Computed values

C2/m Ni3Sn4(100) on Pnma BaH2(100) by r2SCAN+rVV10 (remark: this method failed a lab check: work of separation) => ideal work of separation 1.81 J/m2
P63/mmc Ti(10-10) on R-3m Cs2O(0001) by r2SCAN+rVV10 (remark: this method failed a lab check: work of separation) => ideal work of separation 0.435 J/m2
C2/m Ga2O3(100) on Fm-3m PbS(100) by r2SCAN+rVV10 => ideal work of separation 0.54 J/m2, shortest nearest-neighbor distance across the interface 2.82 Å, interfacial dipole shift 0.74 eV
AlGaAs2(100) [zincblende (110)] on an AlAs(110) substrate by r2SCAN+rVV10 => ideal work of separation 1.99 J/m2, shortest nearest-neighbor distance across the interface 2.45 Å, interfacial dipole shift -0.00371 eV
Sn(100) on a quartz-type SiO2(0001) substrate by r2SCAN+rVV10 (remark: this method failed a lab check: a work of adhesion's change between two substrates) => ideal work of separation 0.260 J/m2, Wad (capped at 2γ_metal) 0.262 J/m2, Young's contact angle 124 deg; vs expt.: Sn on SiO2: work of adhesion 0.253 J/m² (505 K, liquid metal, in ultrahigh vacuum, sessile drop)
TiAl3(001) on a BiFeO3(11-20) substrate by r2SCAN+rVV10 (remark: this method failed a lab check: work of separation) => ideal work of separation 3.03 J/m2
Sn(100) on a Si2N2O(110) substrate by r2SCAN+rVV10 (remark: this method failed its lab check) => ideal work of separation 1.06 J/m2, Wad (capped at 2γ_metal) 1.06 J/m2
MgMoN2(0001) on a LiB3O5(100) substrate by r2SCAN+rVV10 => ideal work of separation 1.90 J/m2, shortest nearest-neighbor distance across the interface 1.40 Å, interfacial dipole shift 0.25 eV
WS2(0001) on a cubic PbTiO3(100) substrate by r2SCAN+rVV10 => ideal work of separation 0.51 J/m2, shortest nearest-neighbor distance across the interface 2.88 Å, interfacial dipole shift -0.22 eV
MoO3(100) on a HfSe2(0001) substrate by r2SCAN+rVV10 => ideal work of separation 0.176 J/m2, shortest nearest-neighbor distance across the interface 3.04 Å, interfacial dipole shift 0.771 eV
RbSmSe2(10-14) on an InGaAs2(100) [zincblende (110)] substrate by r2SCAN+rVV10 => ideal work of separation 0.59 J/m2, shortest nearest-neighbor distance across the interface 2.73 Å, interfacial dipole shift -1.19 eV
AgInSe2(101) on a GeSb2Te4(0001) substrate by r2SCAN+rVV10 => ideal work of separation 0.251 J/m2, shortest nearest-neighbor distance across the interface 2.99 Å, interfacial dipole shift 0.300 eV
AlGaAs2(100) [zincblende (110)] on a CdSnP2(110) substrate by r2SCAN+rVV10 => ideal work of separation 1.83 J/m2, shortest nearest-neighbor distance across the interface 2.34 Å, interfacial dipole shift -0.0283 eV
Cr(110) on a La-terminated La2SiO5(010) substrate by r2SCAN+rVV10 (remark: this method failed a lab check: a work of adhesion's change between two substrates) => ideal work of separation 1.37 J/m2, Wad (capped at 2γ_metal) 1.37 J/m2, Young's contact angle 124 deg
NiAl(111) on a Ta6S(001) substrate by r2SCAN+rVV10 => ideal work of separation 4.68 J/m2, shortest nearest-neighbor distance across the interface 2.41 Å, work function of NiAl minus that of Ta6S 0.75 eV
Zr3O(0001) on a HfIr3(111) substrate by r2SCAN+rVV10 => ideal work of separation 5.54 J/m2, shortest nearest-neighbor distance across the interface 2.63 Å, work function of Zr3O minus that of HfIr3 -0.50 eV